{"formula": "HfZrNbN3", "sg": "Imm2, No. 44", "xc": "r2SCAN meta-GGA", "conventional cell volume (12 atoms) [Å³]": 137.8}
{"formula": "MgAl2S4", "sg": "R-3m", "xc": "DFT-LDA", "conventional cell volume (hexagonal axes, 21 atoms) [Å³]": 416.8}
{"formula": "SrAl2SnO6", "sg": "I-42m, No. 121", "xc": "DFT (PBEsol)", "conventional cell volume [Å³]": 207.3, "number of formula units Z": 2, "volume per atom [Å³]": 10.37}
{"formula": "CaMg5Bi4", "sg": "P-3m1", "xc": "MS1", "conventional cell volume [Å³]": 291.8, "number of atoms in the cell": 10}
{"formula": "Ge4Si", "sg": "Imma", "xc": "DFT (PBEsol)", "conventional cell volume (20 atoms) [Å³]": 446.9}
{"formula": "Re2AlGaSi2", "sg": "I-4m2, No. 119", "xc": "DFT (PBEsol)", "conventional cell volume [Å³]": 648.4, "number of formula units Z": 8, "volume per atom [Å³]": 13.51}
{"formula": "CaPbMo2O8", "sg": "I-4, No. 82", "xc": "r2SCAN meta-GGA", "conventional cell volume [Å³]": 336.5, "number of formula units Z": 2, "volume per atom [Å³]": 14.02}
{"formula": "PtAlO4", "sg": "Cmmm, No. 65", "xc": "r2SCAN meta-GGA", "conventional cell volume [Å³]": 119.2, "number of atoms in the cell": 12, "volume per atom [Å³]": 9.933}
{"formula": "Cs5Ni4O9", "sg": "Imm2, No. 44", "xc": "r2SCAN meta-GGA", "conventional cell volume (Z = 2) [Å³]": 814.3}
{"formula": "TmNiGe3", "sg": "Cmmm, No. 65", "xc": "DFT (PBE)", "conventional cell volume [Å³]": 358.4, "number of atoms in the cell": 20, "volume per atom [Å³]": 17.92}
{"formula": "MgAs2O6", "sg": "C2/m, No. 12", "xc": "PBEsol+U", "conventional cell volume [Å³]": 224.0, "number of atoms in the cell": 18}
{"formula": "B2O3", "sg": "P32", "xc": "PBE0", "conventional cell volume [Å³]": 439.2, "number of formula units Z": 12, "volume per atom [Å³]": 7.320}